DFT results

Al4Cr3 in I4/mmm
functional: r2SCAN
unit cell volume (14 atoms): 186.2 Å³

Sn4PdSr in Cmcm
functional: r2SCAN
unit cell volume (24 atoms): 622.1 Å³

AlVO4 in Cmcm
functional: r2SCAN
unit cell volume (24 atoms): 258.4 Å³

iridium monoboride in P-6m2
functional: r2SCAN
unit cell volume (Z = 1): 21.52 Å³
volume per atom: 10.76 Å³

PtCo2La6 in P-31m
functional: SOGGA
unit cell volume: 270.9 Å³
number of formula units Z: 1
volume per atom: 30.10 Å³

ScV3N4 in Cmmm
functional: PET-OMat-S (machine-learned potential)
unit cell volume (16 atoms): 149.7 Å³

MgCoGe in P4/nmm
functional: r²SCAN+rVV10
unit cell volume (Z = 2): 90.16 Å³

Ru2LaSi in Cmcm
functional: PET-MAD-S 1.6 (machine-learned potential)
unit cell volume: 304.7 Å³
number of formula units Z: 4

InTi3B4 in Pmmm
functional: HSE06
unit cell volume (8 atoms): 87.05 Å³

Ag2N2C2SO in Pm
functional: LDA
unit cell volume (Z = 1): 123.5 Å³

Mg3Zn3S4Te2 in P3m1
functional: PET-OMat-S (machine-learned potential)
unit cell volume: 298.2 Å³
number of formula units Z: 1

Al2NbTi3 in P-3m1
functional: r2SCAN
unit cell volume (Z = 1): 99.36 Å³

Al2In6N7As in Cm
functional: PBE
unit cell volume (32 atoms): 510.3 Å³

ScY2MgP in P4/mmm
functional: SCAN+rVV10
unit cell volume (5 atoms): 139.9 Å³
volume per atom: 27.99 Å³

NbTaO4 in Cmmm
functional: PBE
unit cell volume: 144.1 Å³
number of atoms in the cell: 12

Ga2NiSe4 in P-3m1
functional: r²SCAN+rVV10
unit cell volume (Z = 1): 157.6 Å³

Al4Sr in I4/mmm
functional: HSE12
unit cell volume (10 atoms): 220.2 Å³
volume per atom: 22.02 Å³

CuRhH in P4/mmm
functional: r2SCAN
unit cell volume (3 atoms): 28.14 Å³

NiTiSrAs2 in I-4m2
functional: r²SCAN+rVV10
unit cell volume: 200.1 Å³
number of formula units Z: 2

β-beryllium
functional: rVV10
unit cell volume (2 atoms): 15.45 Å³

Au2Hf3N2 in R-3m
functional: r2SCAN
unit cell volume (hexagonal axes, Z = 3): 316.3 Å³

AuRb4I3 in Cmmm
functional: MACE-MPA-0 (machine-learned potential)
unit cell volume: 788.1 Å³
number of atoms in the cell: 16
volume per atom: 49.25 Å³

NiAuO2 in P63/mmc
functional: PBEsol
unit cell volume (Z = 2): 89.20 Å³

Nb2SrS6 in C2/m
functional: PBEsol
unit cell volume (Z = 2): 449.4 Å³

Al2NiY6 in Immm
functional: PBE
unit cell volume (Z = 4): 954.0 Å³

Nb2ScKO6 in P4/mmm
functional: SevenNet-l3i5 (machine-learned potential)
unit cell volume: 132.2 Å³
number of atoms in the cell: 10

Ca2PdSnS6O24 in R3
functional: HSEsol
unit cell volume (hexagonal axes): 1419 Å³
number of atoms in the cell: 102

S in Pnnm
functional: PET-OMAD-S+D3(BJ) (machine-learned potential)
unit cell volume (24 atoms): 538.9 Å³

hcp In in P63/mmc
functional: vdW-DF-C09
unit cell volume: 52.88 Å³
number of atoms in the cell: 2
volume per atom: 26.44 Å³

TiSr2N2Br2 in I4/mmm
functional: PBE+rVV10L
unit cell volume: 282.0 Å³
number of atoms in the cell: 14

Na3LaO3 in P-31m
functional: r2SCAN
unit cell volume: 219.7 Å³
number of formula units Z: 2

Pt2Co5Mn in I4/mmm
functional: MACE-MPA-0 (machine-learned potential)
unit cell volume: 200.8 Å³
number of atoms in the cell: 16